TiPt₂Se₄Te₂ in P3̄m1 (-2% axial strain in the [112̄0] direction) was studied in PBEsol, where its total magnetic moment per atom equals 0.00 μB/atom.

cobalt oxyfluoride in P4₁2₁2 (udud magnetic order) was studied in mTASK, where its total magnetic moment per atom equals 0.00 μB/atom.

MnIr₃O₈ in R3̄m (+1% axial strain in the [112̄0] direction) was studied in rev-vdW-DF2+SOC, where its total magnetic moment per atom equals 0.20 μB/atom.

chromium dioxide in Pnma was studied in r2SCAN+U, where its total magnetic moment per atom equals 0.67 μB/atom. Experiment gives CrO2 (P42/mnm) a saturation moment per atom of 0.677 μB.

BeAl₂SiN₄ in I4̄ was studied in HSE06, where its total magnetic moment per atom equals 0.00 μB/atom.

Within r²SCAN, Hf₂Rh₅Ga in Pbam is found to have a total magnetic moment per atom of 0.00 μB/atom.

schreibersite (triiron phosphide) was studied in PBEsol, where its total magnetic moment per atom equals 1.30 μB/atom. Measurements on it find a saturation moment per atom of 1.35 μB.

Within LDA, CaNiO₂ in P4/mmm (remark: doubtful) is found to have a total magnetic moment per atom of 0.10 μB/atom.

Within r2SCAN+U, CoW(PO4)2 in P21/m is found to have a total magnetic moment per atom of 0.00 μB/atom.

Within r²SCAN, VFeCoRh in I4̄m2 is found to have a total magnetic moment per atom of 0.83 μB/atom.

cadmium cyanamide in R3̄m was studied in r²SCAN, where its total magnetic moment per atom equals 0.00 μB/atom.

Ni₇Cu₂ in P6̄2m was studied in r²SCAN, where its total magnetic moment per atom equals 0.53 μB/atom.

Within r²SCAN, CsSiC₃ in P3̄m1 is found to have a total magnetic moment per atom of 0.00 μB/atom.

Within HSE06, Tl₂WO₆ in C2/c is found to have a total magnetic moment per atom of 0.00 μB/atom.

Fe3Pd4 in C2/m was studied in r²SCAN, where its total magnetic moment per atom equals 1.51 μB/atom.

CoPdPt₂O₆ in Cmmm was studied in r2SCAN+U, where its total magnetic moment per atom equals 0.00 μB/atom.